Calculated properties

r2SCAN+U+rVV10 gives HKMn$_{2}$O$_{4}$ (P$\bar{1}$, no. 2) a unit cell volume of 176.0 Å³ and a number of atoms in the cell of 16. PBEsol predicts that Cd$_{4}$STe$_{3}$ (Pm, no. 6) has a unit cell volume of 252.5 Å³ and a number of formula units Z of 1. r2SCAN predicts that TlYCdTe3 (Cmcm) has a unit cell volume of 811.9 Å³ and a number of formula units Z of 4. HSE06 gives Pb4PtS4Se (R-3m) a unit cell volume (hexagonal axes, 30 atoms) of 728.1 Å³. MACE-MPA-0 (machine-learned potential) predicts that CdMgO$_{4}$Zn$_{2}$ (Cm, no. 8) has a unit cell volume (16 atoms) of 214.3 Å³. r2SCAN+rVV10 gives C$_{2}$Li$_{7}$Nd (P4/mmm, no. 123) a unit cell volume of 177.6 Å³, a number of formula units Z of 1 and a volume per atom of 17.76 Å³. HSE06 gives Cs$_{3}$O$_{6}$Te$_{2}$Tl (P$\bar{3}$, no. 147) a unit cell volume (12 atoms) of 313.8 Å³. vdW-DF-cx predicts that FH$_{2}$O$_{2}$Sm (Pm, no. 6) has a unit cell volume (Z = 2) of 121.6 Å³.